Computed values

* Nb3Mo2VC2N4 [Cm]: DFT (r2SCAN) cell volume V (Z = 2) 249.9 Å³, volume per atom 10.41 Å³
* nickel monoaluminide (NiAl) [P2_13]: DFT (LDA) cell volume V (8 atoms) 93.37 Å³, volume per atom 11.67 Å³